Calculated properties

Within PW91+SOC, the W$_{2}$Mo(001) surface (space group Fmmm) (20.2-Å-thick slab) is found to have a N(E) within ~0.2 eV of E$_{F}$ of 0.623 states/eV per atom.

HfCo$_{2}$Si$_{2}$ (space group I4/mmm) was studied in rSCAN, where its N(E) within ~0.2 eV of E$_{F}$ equals 0.442 states/eV per atom.